{"compound": "trigonal Mg2NiI6", "space_group": "P-31m", "method": "r2SCAN+U+rVV10", "hole effective mass in the ab plane [m0]": 1.2, "effective hole mass along the crystallographic c axis [m0]": 3.7}